Computed values

GGA-PBEsol predicts that ZnNiLaSi (#160) has an E_f of -0.54 eV atom⁻¹.